## CeOs2B2 in Fddd
r²SCAN results
remark: metallic, and in good metals electrons carry most of the heat
P-wave velocity V_P: 4.56 km s⁻¹
shear wave velocity: 2.20 km s⁻¹
average elastic wave velocity v_m: 2.47 km s⁻¹
characteristic Debye temperature Θ: 299 K
theoretical minimum κ_L: 0.82 W/m·K